Rb2NaMnO4 (P21/m) by r2SCAN+U → 300 K effective density of valence-band states NV 4.4e+20 per cm³, spacing between the uppermost valence band and the next one of like spin 0.00 eV, energy separation between the spin-up and spin-down valence-band maxima 1.15 eV
Cs2VI2Br4 (I4/mmm) by r2SCAN+U+rVV10 → 300 K effective density of valence-band states NV 7.6e+19 per cm³, spacing between the uppermost valence band and the next one of like spin 0.00 eV, energy separation between the spin-up and spin-down valence-band maxima 0.00 eV
Mg7NiSi4O16 (P-1) by r2SCAN+U → 300 K effective density of valence-band states NV 3.2e+20 per cm³, spacing between the uppermost valence band and the next one of like spin 0.29 eV, energy separation between the spin-up and spin-down valence-band maxima 0.50 eV
RbNp(PO4)2 (C2/m) by r2SCAN → 300 K effective density of valence-band states NV 4.4e+20 per cm³, spacing between the uppermost valence band and the next one of like spin 0.30 eV, energy separation between the spin-up and spin-down valence-band maxima 0.69 eV